DFT results

[r²SCAN+rVV10] intermetallic CoNi3 [P-6m2], under biaxial strain of +1.5% in the (0001) plane: mean density of states in a window of roughly ±0.2 eV centred on EF = 1.206 states/eV per atom, mean magnitude of the group velocity on the Fermi surface = 2.902 10⁵ m/s, spin polarisation near the Fermi level = -76.38 %, maximum spin magnetic moment on a single atom = 2.000 Bohr magnetons, strain energy per atom = 7.160 meV per atom, average in-plane normal stress (+ tensile, − compressive) = 6.822 GPa [measured: unstrained CoNi3 (Fm-3m): ordered moment = 1.9 μB (for Co, neutron diffraction)]
[r2SCAN] intermetallic Au2NiSn [P4/mmm]: mean density of states in a window of roughly ±0.2 eV centred on EF = 0.563 states/eV per atom
[HSE06] intermetallic Au3Li [P4/mmm], constrained to the Au3Zn lattice: mean density of states in a window of roughly ±0.2 eV centred on EF = 0.255 states/eV per atom
[rVV10] Ge2Bi2O5 [P-3m1]: mean density of states in a window of roughly ±0.2 eV centred on EF = 0.101 states/eV per atom
[r2SCAN] samarium cobalt germanide SmCoGe [P4/nmm], constrained to the SmCoSi lattice: mean density of states in a window of roughly ±0.2 eV centred on EF = 1.510 states/eV per atom, spin polarisation near the Fermi level = 61.79 %, maximum spin magnetic moment on a single atom = 5.435 Bohr magnetons
[LDA] Sr2N (strontium subnitride) [R-3m]: mean density of states in a window of roughly ±0.2 eV centred on EF = 0.335 states/eV per atom, mean magnitude of the group velocity on the Fermi surface = 4.516 10⁵ m/s
[PBEsol] vanadium chromium boride VCr3B2 [Fmm2], +0.8% [001] uniaxial strain: mean density of states in a window of roughly ±0.2 eV centred on EF = 0.830 states/eV per atom, strain energy per atom = 0.831 meV per atom, uniaxial stress (tension positive) = 3.522 GPa
[HSE06] ordered Sn0.375Ge0.25Si0.375 [P3m1], P = 1.5 GPa: mean density of states in a window of roughly ±0.2 eV centred on EF = 0.104 states/eV per atom